First-principles data

Formula, Space group, Functional, Remark, Result
NaB2F7, C2, DFT-PBE, -, unit cell volume 338.2 Å³; number of formula units Z 2
BeK4P2, "R-3m, rhombohedral", PET-OMat-S (machine-learned potential), -, "unit cell volume (hexagonal axes, 21 atoms) 686.9 Å³"
Ga4SnSe7, "Pc, monoclinic", PET-OMAD-S (machine-learned potential), -, unit cell volume 629.2 Å³; number of formula units Z 2; volume per atom 26.22 Å³
ThGe, Fm-3m, r2SCAN+rVV10, -, unit cell volume 224.2 Å³; number of atoms in the cell 8; volume per atom 28.02 Å³
InCsBr2, "R-3m, rhombohedral", DFT-PBEsol, -, "unit cell volume (hexagonal axes, Z = 3) 481.6 Å³; volume per atom 40.13 Å³"
Cu3AsTe4, "I-42m, tetragonal", DFT-r2SCAN, -, unit cell volume (Z = 2) 423.9 Å³
Ru4PrB4, "P42/n, tetragonal", DFT-r2SCAN, -, unit cell volume (Z = 2) 226.4 Å³
CdBeO2, "I-42d, tetragonal", DFT-PBEsol, -, unit cell volume (Z = 4) 165.2 Å³
Hf3SSe5, "P3m1, trigonal", r2SCAN+D3(BJ), -, unit cell volume (Z = 1) 222.8 Å³; volume per atom 24.76 Å³
Li3SbSe3S, "Cm, monoclinic", DFT-r2SCAN, -, unit cell volume 390.4 Å³; number of formula units Z 2
PbZnPAs, "P3m1, trigonal", DFT-PBEsol, -, unit cell volume (Z = 1) 98.86 Å³
CuCo2, "P-3m1, trigonal", MACE-MPA-0 (machine-learned potential), -, unit cell volume (Z = 1) 33.89 Å³
TiZnBi2O6, "R3, rhombohedral", DFT-HSE06, -, unit cell volume (hexagonal axes) 387.6 Å³; number of atoms in the cell 30
LaCa7, "P-6m2, hexagonal", DFT-r2SCAN, -, unit cell volume (Z = 1) 340.9 Å³
MoWO6, "Cmm2, orthorhombic", DFT-PBEsol, -, unit cell volume (32 atoms) 446.8 Å³; volume per atom 13.96 Å³
Ba24CuSb7B8O24, "P-3m1, trigonal", HSEsol, -, unit cell volume (64 atoms) 1528 Å³; volume per atom 23.88 Å³
InSb, C2/m, PBEsol+D3, -, unit cell volume 101.4 Å³; number of formula units Z 2
Mo2WNbSe8, "Pmm2, orthorhombic", GFN1-xTB (tight binding), -, unit cell volume 226.8 Å³; number of atoms in the cell 12; volume per atom 18.90 Å³
Bi-IV, Cmce, DFT-PBE, -, unit cell volume (16 atoms) 520.2 Å³; volume per atom 32.51 Å³
LiO2Cl, "Cmcm, orthorhombic", SevenNet-0 (machine-learned potential), doubtful: it relaxed to a cell whose proportions differ from the given one's by over 8%, unit cell volume (16 atoms) 259.7 Å³
HgCd2Mg2TeSe4, "C2, monoclinic", PET-OMAD-S (machine-learned potential), -, unit cell volume 573.4 Å³; number of formula units Z 2
TiMn2Ag2Se6, "P-31m, trigonal", MACE-MPA-0 (machine-learned potential), -, unit cell volume 235.8 Å³; number of formula units Z 1; volume per atom 21.44 Å³
HgCd3Se4, "Amm2, orthorhombic", DFT-r2SCAN, -, unit cell volume 465.6 Å³; number of formula units Z 2
AgLa2Ba, "P4mm, tetragonal", optPBE-vdW, -, unit cell volume 146.9 Å³; number of atoms in the cell 4; volume per atom 36.72 Å³
Sn4GeSiO8, "P3m1, trigonal", SevenNet-l3i5 (machine-learned potential), -, unit cell volume 236.0 Å³; number of formula units Z 1; volume per atom 16.85 Å³
Cu2AlSeS2, Cc, DFT-r2SCAN, -, unit cell volume 458.4 Å³; number of formula units Z 4
ZnHg2MgTe4, "I-4, tetragonal", PBE+D3(BJ), -, unit cell volume 530.9 Å³; number of formula units Z 2
CuS, P3m1, DFT-HSE06, -, unit cell volume 279.8 Å³; number of atoms in the cell 16
VGe, "Pm-3m, cubic", DFT-r2SCAN, -, unit cell volume 30.00 Å³; number of formula units Z 1; volume per atom 15.00 Å³
Si6GeCSn4, C2, PET-OMat-S (machine-learned potential), -, unit cell volume 556.5 Å³; number of formula units Z 2
AcBiO2Se, Amm2, DFT-r2SCAN, -, unit cell volume (Z = 4) 435.4 Å³; volume per atom 21.77 Å³
MgHgZn2O4, I-42m, MACE-MPA-0 (machine-learned potential), -, unit cell volume 218.3 Å³; number of formula units Z 2